Computed values

Formula; Symmetry; Case; Functional; Remark; Result; lab value
Ba8W3Re2O24; R-3m; -; r2SCAN meta-GGA; -; density 7.34 g/cm³; -
amorphous In0.8Nb0.2O1.7/Si heterojunction; -; -; dielectric-dependent PBE0; "a learned potential made the glass; this method failed its lab check"; calculated insulator gap 3.499 eV; -
Ca4SiI4; C2/m; -; r²SCAN with spin–orbit coupling; -; "valence spin splitting 0.00 meV; valence spin splitting coefficient α 0.00 eV Å; conduction spin splitting 0.00 meV; conduction spin splitting coefficient α 0.00 eV Å"; -
tribromoborane; P63/m; at 8 GPa; HSE06+D3; -; "calculated smallest direct gap 4.212 eV; shear modulus (Hill average) 20.83 GPa; Young's modulus (Hill average) 53.92 GPa; elastic constant C11 88.21 GPa; elastic constant C12 26.97 GPa; elastic constant C13 25.09 GPa"; -
Ti3O5F; P-1; -; r²SCAN+U; -; "hole mass (at 2° from [01−1]) 2.3 m_e; hole mass (at 17° from [011]) 4.7 m_e"; -
ScNbS4; C2/m; -; r²SCAN with spin–orbit coupling; The undoped crystal's own electrons and holes change the coefficient by 10 μV/K or more up to 10²⁰ per cm³ at 300 K, up to 10²⁰ at 600 K and up to 10²⁰ at 900 K, and the second set's often at heavier doping and lower temperature too. Those values, of which some even have their sign reversed, hang on the gap, and on giving electrons and holes the same relaxation time. r2SCAN usually makes a gap too narrow. HSE06 gives these bands a gap of 0.32 eV; "undoped Seebeck coefficient with scattering by density of states (300 K) -54 μV/K; undoped Seebeck coefficient with scattering by density of states (600 K) -32 μV/K; undoped Seebeck coefficient with scattering by density of states (900 K) -31 μV/K"; -
SrHfSiO5; C2/c; -; r2SCAN meta-GGA; -; bulk modulus 124 GPa; -
Y4Ni3Al16; P4/mmm; -; r2SCAN meta-GGA; -; "absorption of a small sphere in water (400 to 700 nm) 11 μm²/μm³; absorption of a small sphere in water (700 to 1350 nm) 4.4 μm²/μm³"; -
NiVSe4; Cm; -; r²SCAN+rVV10; -; "site moments (Ni) 0.34 μB; site moments (V) 1.27 μB"; -
Fm-3m BaF2(110) on Fm-3m CaSe(100); -; -; r²SCAN+rVV10; -; "work of separation 0.650 J/m²; shortest distance across 2.44 Å; interface dipole -2.45 eV"; -
Zr32Cu31Ta19P18 glass (at.%); -; -; r2SCAN meta-GGA; a learned potential made the glass; "density 8.762 g/cm³; formation energy -0.400 eV/atom"; -
NbV3Se2S6; Pmm2; -; r²SCAN+rVV10; -; "nearest neighbours (V–S) 2.35 Å; nearest neighbours (Nb–S) 2.44 Å; nearest neighbours (V–Se) 2.48 Å"; -
Co3Pd4; I4/mmm; double counting: fixed, bands: r2scan, kelvin: 600; r²SCAN+DMFT at 600 K with a fixed double counting, paramagnetic; -; "paramagnet's gap by DMFT 0.0 eV; paramagnet's largest lasting local moment along one axis by DMFT 1.27 μB; largest instantaneous local moment along one axis by DMFT 1.79 μB"; -
CsCl-type nickel monoaluminide; -; -; DFT (PBE); -; formation energy -0.7 eV/atom; formation enthalpy -28.1 kcal/mol (298 K)
Sc6In2B; Fm-3m; -; r2SCAN meta-GGA; -; "plasma frequency 1.79 eV; rms Fermi velocity 1.90 ×10⁵ m/s; resistivity times mean free path 30.4 ×10⁻¹⁶ Ω m²"; -
Cs3Tb3PuS8; R-3m; -; r²SCAN+rVV10; -; "effective density of valence states at 300 K 8.1e+19 per cm³; distance to the next valence band of its spin 0.00 eV; distance to the valence top of the other spin 0.42 eV"; -